Ba₂Sn₃O₈ in C2/m, conduction-band electrons by HSE06 with spin–orbit coupling => highest power factor over relaxation time (300 K) 2.6 ×10¹⁰ W/(m K² s), highest power factor over relaxation time (600 K) 7.2 ×10¹⁰ W/(m K² s), highest power factor over relaxation time (900 K) 13 ×10¹⁰ W/(m K² s)
amorphous Bi46W40Te14 oxide by r2SCAN+rVV10 (remark: a learned potential made the glass) => harmonic heat capacity (100 K) 0.146 J/(g K), harmonic heat capacity (150 K) 0.194 J/(g K), harmonic heat capacity (200 K) 0.229 J/(g K), harmonic heat capacity (250 K) 0.256 J/(g K), harmonic heat capacity (300 K) 0.275 J/(g K), harmonic heat capacity (400 K) 0.302 J/(g K)
KNaNbF₆ in C2/c by DFT-r2SCAN => mean Bader basin volume (K) 20.9 Å³, mean Bader basin volume (Na) 8.2 Å³, mean Bader basin volume (Nb) 10.6 Å³, mean Bader basin volume (F) 17.9 Å³
Y₂ZnSb in Amm2 by DFT-r2SCAN => calculated band gap 0.00 eV
cubic iron diselenide by r2SCAN+rVV10 => shear modulus 112 GPa, Young's modulus 261 GPa
kalistrontite (potassium strontium sulfate) by DFT-r2SCAN => nearest neighbours (S–O) 1.48 Å, nearest neighbours (Sr–O) 2.60 Å, nearest neighbours (K–O) 2.71 Å
Pt₃Ag₃Au in P6₃/m by DFT-r2SCAN => states at the Fermi level 0.42 per eV per atom
TbInZrS5 in P21/c by r2SCAN+rVV10 (remark: 4f levels left out) => calculated band gap 1.13 eV